Simulation summary

1. Sc₂Ba₂P₂O [I4/mmm]: r2SCAN-L density of states N(E) averaged over approximately EF ± 0.2 eV 0.590 states/eV per atom
2. ZnPdY [Cmcm]: HISS density of states N(E) averaged over approximately EF ± 0.2 eV 0.428 states/eV per atom